DFT results

Within DFT (PBEsol), hexagonal Zr3Ti3MgSe2 (P-62m) is found to have a lowest zone-centre optic mode frequency (negative when imaginary) of 119.5 1/cm.
Hole carriers in hexagonal lanthanum oxysulfide was studied in r2SCAN + SOC, where its thermoelectric power (TEP) at 300 K with doping of 1e+18 per cubic centimetre equals 598 μV/K, its thermoelectric power (TEP) at 300 K with doping of 1e+19 per cubic centimetre equals 402 μV/K, its thermoelectric power (TEP) at 300 K with doping of 1e+20 per cubic centimetre equals 220 μV/K and its thermoelectric power (TEP) at 300 K with doping of 1e+21 per cubic centimetre equals 86 μV/K.